Calculated properties

## cristobalite-type BAsO4
DFT-HSE06 results
computed direct gap Eg^dir: 7.30 eV